DFT results

Mg2Te3O8 [C2/c, no. 15] | r²SCAN | elastic constant C11 97.1 GPa | elastic constant C12 22.1 GPa | elastic constant C13 30.8 GPa | elastic constant C22 110 GPa | elastic constant C23 14.9 GPa | elastic constant C33 110 GPa
SiSeS [C2/m] | r2SCAN+rVV10 | elastic constant C46 3.7 GPa